When AgCl5Mn (Cc) is calculated with r2SCAN+U+rVV10, the formation energy relative to the convex hull is 37 meV/atom and the density is 3.45 g/cm3.
When UHCl6 (P-1) is calculated with r2SCAN+rVV10, the μ_0M_s is 0.056 T.
When V on Bi's site in AgBi2Se3Cl (P21/m) (site 2e at 0.53 0.25 0.34) is calculated with r2SCAN+rVV10 with HSE06 band edges, the (2+/+) thermodynamic transition level above the valence band edge is 0.18 eV, the (2+/+) thermodynamic transition level below the conduction band edge is 0.93 eV, the (+/0) thermodynamic transition level above the valence band edge is 0.48 eV, the (+/0) thermodynamic transition level below the conduction band edge is 0.62 eV, the (0/-) thermodynamic transition level above the valence band edge is 0.71 eV and the (0/-) thermodynamic transition level below the conduction band edge is 0.40 eV.
We ran r2SCAN shifted to the HSE06 gap on CuEr2Ge4O12 (P-1) (remark: 4f levels left out) and found that its energy at which direct absorption first reaches 1 per micrometre is 5.34 eV, its calculated absorption onset energy minus bandgap is 1.04 eV, its energy at which direct absorption first reaches 10 per micrometre is 5.89 eV, its α_dir(589 nm) is 0.00 per μm and its ideal solar conversion efficiency of a 0.5 micron thick PV cell without phonon-assisted absorption is 0.0 %.